formula  space group  method  remark  result
PbSn3Te4  Pm-3m  DFT (r2SCAN)  -  volume of the unit cell 264.2 Å³; number of atoms in the cell 8; volume per atom 33.03 Å³
hexagonal Co3 Mo4  P6/mmm  DFT (PBEsol)  -  unit cell volume 90.46 Å³; number of formula units Z 1
monoclinic O6 Si2 Ti1  C2  rigid-ion Morse (force field)  -  conventional cell volume (Z = 2) 258.4 Å³
monoclinic Al2 B1 N4 Y1  Pm  DFT (PBE)  -  unit-cell volume (8 atoms) 98.43 Å³
tetragonal Ag1 H4 N1 Te4 W1  I$\bar{4}$  PET-OMAD-S+D3(BJ) (machine-learned potential)  -  unit cell volume 424.8 Å³; number of formula units Z 2
Rb2WS4  Pnma  r2SCAN+rVV10  -  conventional cell volume 833.6 Å³; number of formula units Z 4
tetragonal Ag1 Cu1 Ga1 In1 Te4  I$\bar{4}$  HSE06+D3  -  cell volume V (Z = 2) 465.4 Å³
rhombohedral Hg3 Mg1 S3 Se1  R3m  DFT-LDA  -  unit cell volume (hexagonal axes) 591.4 Å³; number of formula units Z 3
monoclinic As2 Cl1 O10 Tb5  C2/m  DFT (r2SCAN)  -  cell volume V 524.5 Å³; number of atoms in the cell 36
trigonal Al1 As6 In4 Sc1  P3m1  DFT (PBEsol)  -  unit cell volume 326.3 Å³; number of formula units Z 1
cubic perovskite SrTiO$_3$  -  hybrid DFT (HSE06)  -  unit cell volume 59.08 Å³; number of formula units Z 1
cubic Ba2 Mn1 O6 Ti1  Fm$\bar{3}$m  r2SCAN+U  -  conventional cell volume 492.8 Å³; number of atoms in the cell 40
RbSeO4  P-1  DFT (r2SCAN)  doubtful: it relaxed to a cell whose proportions differ from the given one's by over 8%  unit cell volume (12 atoms) 216.6 Å³; volume per atom 18.05 Å³
tetragonal Ca1 N2 Sr2  I4/mmm  MACE-MPA-0 (machine-learned potential)  -  cell volume (10 atoms) 220.7 Å³
rhombohedral Al7 P4 Sb3  R3  SevenNet-l3i5 (machine-learned potential)  -  cell volume V (hexagonal axes, 42 atoms) 1034 Å³; volume per atom 24.63 Å³
trigonal Cs1 O8 Sc1 Se2  P$\bar{3}$m1  DFT (PBEsol)  -  volume of the conventional unit cell 225.5 Å³; number of formula units Z 1
tetragonal Ag1 Al1 S2  P$\bar{4}$m2  hybrid DFT (HSE06)  -  conventional cell volume (Z = 1) 85.18 Å³; volume per atom 21.30 Å³
trigonal Si7 Sn5  P3m1  DFT (PBEsol)  -  unit cell volume (12 atoms) 307.6 Å³
double perovskite Ba$_2$InNbO$_6$  -  hybrid DFT (HSE06)  -  unit cell volume (40 atoms) 568.4 Å³; volume per atom 14.21 Å³
orthorhombic Mo3 Re1  Pmm2  DFT (r2SCAN)  -  cell volume V (8 atoms) 124.6 Å³
Y2Cu9Co3As7  P-6  DFT (PBE)  -  conventional cell volume (Z = 1) 313.3 Å³; volume per atom 14.92 Å³
rhombohedral Ir3 Ru1 S8  R$\bar{3}$  SevenNet-0 (machine-learned potential)  -  unit-cell volume (hexagonal axes, 36 atoms) 560.2 Å³
tetragonal In4 Sr1  I4/mmm  DFT (PBEsol)  -  volume of the unit cell (10 atoms) 284.5 Å³
orthorhombic Cd3 Se1 Te2  C222  DFT-LDA  -  unit cell volume (12 atoms) 326.9 Å³